First-principles data

r2SCAN with spin–orbit coupling predicts that holes in monoclinic W$_{2}$SeS$_{3}$ (No. 6) (remark: The undoped crystal's own electrons and holes change the coefficient by 10 μV/K or more up to 10¹⁸ per cm³ at 900 K, and the second set's often at heavier doping and lower temperature too. Those values hang on the gap, and on giving electrons and holes the same relaxation time. r2SCAN usually makes a gap too narrow. HSE06 gives these bands a gap of 1.39 eV) has a maximum PF/τ at 300 K of 5.2 ×10¹⁰ W/(m K² s), a maximum PF/τ at 600 K of 16 ×10¹⁰ W/(m K² s) and a maximum PF/τ at 900 K of 28 ×10¹⁰ W/(m K² s). SevenNet-l3i5 (machine-learned potential) gives tetragonal CuBaPSe$_{4}$ (No. 82) (same cell size and shape as BaCuPS$_{4}$) an elastic tensor component C$_{11}$ of 45.08 GPa, an elastic tensor component C$_{12}$ of 41.84 GPa, an elastic tensor component C$_{13}$ of 43.48 GPa, an elastic tensor component C$_{33}$ of 40.91 GPa and an elastic tensor component C$_{44}$ of -25.33 GPa.